Calculated properties

| Crystal | Symmetry | System | Method | Remark | Result |
|---|---|---|---|---|---|
| 3C-carborundum | F-43m | vacancy–P defect pair (v_Si–P_Si) | r²SCAN | P_Si–v_Si can rearrange into a lower defect | acceptor ionization energy (-/0) 1.53 eV |
| paraguanajuatite (bismuth triselenide) | - | interstitial H atom | HSE | - | (0/+) donor level above the valence band 0.79 eV; donor ionization energy (0/+) 0.00 eV |
| chalcopyrite cadmium tin diarsenide | I-42d | In substitutional on Cd | r2SCAN+rVV10 with HSE06 band edges | further charges may be stable | (0/+) donor level above the valence band 0.27 eV; donor ionization energy (0/+) 0.00 eV |
| Si40N40O20 glass | - | Ni substitutional on Si, average over sites | HSE | this method failed its lab check in oxides; a learned potential made the glass | (0/+) donor level above the valence band 0.25 eV; donor ionization energy (0/+) 4.43 eV; acceptor ionization energy (-/0) 1.23 eV; (-/0) acceptor level below the conduction band 3.46 eV; (2-/-) double acceptor level above the valence band 2.26 eV; (2-/-) double acceptor level below the conduction band 2.42 eV |
| half-Heusler NbRuSb | F-43m | Sb vacancy | DD-RSH-CAM | further charges may be stable | (0/+) donor level above the valence band 0.55 eV; donor ionization energy (0/+) 0.28 eV; acceptor ionization energy (-/0) 0.66 eV; (-/0) acceptor level below the conduction band 0.16 eV |
| SnSiSe3 | P2_1/c | Si interstitial | HSE | further charges may be stable | (0/2+) transition level above the valence band 0.97 eV; (0/2+) transition level below the conduction band 1.24 eV |
| Ag2MgSnS4 | I-4 | Sb substitutional on Sn | r2SCAN with HSE06 band edges | - | (0/+) donor level above the valence band 1.16 eV; donor ionization energy (0/+) 0.77 eV; acceptor ionization energy (-/0) 1.68 eV; (-/0) acceptor level below the conduction band 0.25 eV |
| germanium | - | O–Bi defect pair (O_i–Bi_Ge) | HSE | the host may rearrange around Bi_Ge–O_i(-1) | (-/+) transition level above the valence band 0.73 eV; (-/+) transition level below the conduction band 0.02 eV |
| AgAl3As2Se2 | P-4m2 | Se vacancy defect | r2SCAN with HSE06 band edges | - | (0/2+) transition level above the valence band 0.14 eV; (0/2+) transition level below the conduction band 1.92 eV; acceptor ionization energy (-/0) 1.17 eV; (-/0) acceptor level below the conduction band 0.89 eV; (2-/-) double acceptor level above the valence band 1.84 eV; (2-/-) double acceptor level below the conduction band 0.23 eV |
| tricalcium dinitride | R-3c | N vacancy defect | HSE | further charges may be stable | (+/2+) double donor level above the valence band 0.79 eV; (+/2+) double donor level below the conduction band 0.92 eV; (0/+) donor level above the valence band 1.70 eV; donor ionization energy (0/+) 0.02 eV |
| Ag2CdSnSe2S2 | Fmm2 | S vacancy defect | DD-RSH-CAM | further charges may be stable | (0/2+) transition level above the valence band 0.37 eV; (0/2+) transition level below the conduction band 0.85 eV |
| MgMoO4·H2O | P-1 | H interstitial | r2SCAN with HSE06 band edges | - | (0/+) donor level above the valence band 4.24 eV; donor ionization energy (0/+) 1.46 eV |
| MgCdTeSe | R3m | Co substitutional on Mg | r2SCAN+rVV10 with HSE06 band edges | - | acceptor ionization energy (-/0) 1.45 eV; (-/0) acceptor level below the conduction band 0.38 eV |
| ordered In0.5Ga0.5N | I-42d | O substitutional on N | r2SCAN with HSE06 band edges | - | (0/+) donor level above the valence band 1.49 eV; donor ionization energy (0/+) 0.01 eV |
| double perovskite Ba2CaTeO6 | - | Te vacancy defect | DD-RSH-CAM | further charges may be stable | (2+/3+) triple donor level above the valence band 1.72 eV; (2+/3+) triple donor level below the conduction band 5.17 eV; (0/2+) transition level above the valence band 3.24 eV; (0/2+) transition level below the conduction band 3.65 eV |
| SrSnSi3O9 | P-6c2 | O vacancy defect, Wyckoff position 6k (0.42, 0.29, 0.25) | r2SCAN with HSE06 band edges | further charges may be stable | (0/2+) transition level above the valence band 2.53 eV; (0/2+) transition level below the conduction band 3.20 eV |